Calculated properties

We ran r2SCAN on YZrAl2 (Pmmm) and found that its energy above the ground-state hull is 93 meV/atom, its cohesive energy is 4.67 eV per atom, its DOS(E_F) is 0.60 per eV per atom, its bare Sommerfeld coefficient is 5.64 mJ/(mol K²) and its mass density is 4.58 g/cc.
We ran r2SCAN on Mg4Pd2InGa (P-6m2) and found that its energy above the ground-state hull is 26 meV/atom, its cohesive energy is 3.00 eV per atom, its DOS(E_F) is 0.31 per eV per atom, its bare Sommerfeld coefficient is 5.92 mJ/(mol K²) and its mass density is 5.42 g/cc.
When CaScBi (P4/nmm) is calculated with r²SCAN+rVV10, the energy above the ground-state hull is 38 meV/atom, the cohesive energy is 3.79 eV per atom, the DOS(E_F) is 0.69 per eV per atom, the bare Sommerfeld coefficient is 4.92 mJ/(mol K²), the mass density is 5.74 g/cc and the formation energy E_f calculated with spin–orbit coupling (SOC) is -0.772 eV per atom.
We ran r2SCAN on Hf3Mn2Ga6 (Pmmn) and found that its energy above the ground-state hull is 0.0 meV/atom, its cohesive energy is 4.33 eV per atom, its DOS(E_F) is 0.49 per eV per atom, its bare Sommerfeld coefficient is 12.8 mJ/(mol K²), its mass density is 9.73 g/cc and its formation energy E_f calculated with spin–orbit coupling (SOC) is -0.463 eV per atom.